DFT results

Compound  Space group  Theory  Result
ScRhSi  Pnma  r2SCAN  percent change of axes for 1 percent of volume (a) 0.40; percent change of axes for 1 percent of volume (b) 0.31; percent change of axes for 1 percent of volume (c) 0.28
ScSiSe3  R-3, No. 148  r2SCAN+rVV10  percent change of axes for 1 percent of volume (a) 0.14; percent change of axes for 1 percent of volume (c) 0.73
stibnite Sb2S3  Pnma  r2SCAN+rVV10  percent change of axes for 1 percent of volume (a) 0.59; percent change of axes for 1 percent of volume (b) 0.06; percent change of axes for 1 percent of volume (c) 0.35
SrAg5  P6/mmm  r2SCAN  percent change of axes for 1 percent of volume (a) 0.39; percent change of axes for 1 percent of volume (c) 0.22
In6IrO12  R-3  r2SCAN  percent change of axes for 1 percent of volume (a) 0.34; percent change of axes for 1 percent of volume (c) 0.32
layered hexagonal MgMoN2  -  r2SCAN  percent change of axes for 1 percent of volume (a) 0.31; percent change of axes for 1 percent of volume (c) 0.37
chalcopyrite BeSnAs2  -  r2SCAN  percent change of axes for 1 percent of volume (a) 0.33; percent change of axes for 1 percent of volume (c) 0.33
Ca3AlAs3  Pnma  r2SCAN  percent change of axes for 1 percent of volume (a) 0.39; percent change of axes for 1 percent of volume (b) 0.22; percent change of axes for 1 percent of volume (c) 0.39